First-principles data

With r²SCAN, we obtain for PuFe2AsN (Cmcm, orthorhombic) an on-site magnetic moment m_Pu of -4.37 μ_B, an on-site magnetic moment m_Fe of 2.69 μ_B, an on-site magnetic moment m_As of 0.05 μ_B and an on-site magnetic moment m_N of 0.25 μ_B.